Calculated properties

## Cd3Sc (space group P6_3/mmc)
r²SCAN results
unit cell volume (8 atoms): 168.5 Å³

## Hf2C (space group R-3m)
r²SCAN results
unit cell volume (hexagonal axes): 146.4 Å³
number of atoms in the cell: 9
volume per atom: 16.27 Å³

## Bi4Pr5Te (space group I4/m)
rev-vdW-DF2 results
unit cell volume (20 atoms): 682.0 Å³
volume per atom: 34.10 Å³

## SeS (selenium monosulfide) (space group P3_221)
HSE06+D3 results
volume of the conventional unit cell (Z = 3): 148.6 Å³

## IrHf2 (space group I4/mmm)
AM05 results
unit cell volume (Z = 2): 109.4 Å³
volume per atom: 18.23 Å³

## Ni7Co2 (space group P-31m)
EAM (force field) results
unit cell volume: 98.60 Å³
number of atoms in the cell: 9

## BaSrCdO3 (space group Imm2)
CHGNet 0.3.0 (machine-learned potential) results
conventional cell volume (Z = 2): 218.3 Å³

## InZn4Cu5 (space group P4/mmm)
r²SCAN results
unit cell volume (Z = 1): 132.6 Å³

## Cu4Ru2NbTa (space group Pmm2)
PET-OMAD-S (machine-learned potential) results
conventional cell volume (8 atoms): 107.6 Å³
volume per atom: 13.45 Å³

## Sn2NbS3Se3 (space group R3)
r2SCAN+rVV10 results
unit cell volume (hexagonal axes): 661.3 Å³
number of formula units Z: 3
volume per atom: 24.49 Å³

## MoPtSe2Te2 (space group Cm)
rev-vdW-DF2 results
cell volume V (Z = 2): 274.9 Å³
volume per atom: 22.91 Å³

## Ga2NiTb (space group Cmcm)
GGA-PBE results
unit-cell volume: 281.4 Å³
number of formula units Z: 4